| Formula | Space group | Case | Method | Remark | Result |
|---|---|---|---|---|---|
| cubic MnFeNiSn | F-43m | - | DFT (r2SCAN) | - | atomic volume 13.7 Å3/atom |
| tetragonal terbium orthophosphate | - | Li at an interstitial site (Li_i), under the most favorable growth conditions for the defect | r2SCAN with HSE06 band edges | further charges may be stable | defect formation energy at mid-gap 0.66 eV |
| tetragonal Hf3Te2(001) on tetragonal Ir3Si(001) | - | - | r2SCAN+rVV10 | - | work of separation (WoS) 2.06 J m-2; closest atomic contact across the interface 2.75 angstrom; Φ(Hf3Te2) − Φ(Ir3Si) -1.20 eV |
| orthorhombic Zn2NI | Pnma | - | DFT (r2SCAN) | - | √⟨u²⟩ per Cartesian component for Zn at 0 K 0.054 angstrom; √⟨u²⟩ per Cartesian component for N at 0 K 0.053 angstrom; √⟨u²⟩ per Cartesian component for I at 0 K 0.045 angstrom |